{"formula": "LiYAc2S5", "sg": "Cmc2_1", "xc": "r2SCAN", "energy above hull [meV/atom]": 15, "cohesive energy [eV/atom]": 5.40, "density [g/cm³]": 5.47, "formation energy with spin-orbit coupling [eV/atom]": -2.335}
{"formula": "LiCl·H2O", "sg": "Cmcm", "xc": "r2SCAN", "energy above hull [meV/atom]": 0.0, "cohesive energy [eV/atom]": 3.55, "density [g/cm³]": 1.81, "expt.": "LiCl(H2O) (tetragonal, P42/nmc): density 1.78 g/cm³"}
{"formula": "Ba11Os4O24", "sg": "I4_1/a", "xc": "r2SCAN", "energy above hull [meV/atom]": 0.0, "cohesive energy [eV/atom]": 5.52, "density [g/cm³]": 7.02, "formation energy with spin-orbit coupling [eV/atom]": -2.369}